Simulation summary

Calculations on Mo1 S2 (Pa3̄) (at 2 GPa) with HSE06 yield a net spin moment of 0.67 μ_B/atom.

With r2SCAN, we obtain for La1 Sc1 Zn1 (P4/nmm) a net spin moment of 0.00 μ_B/atom.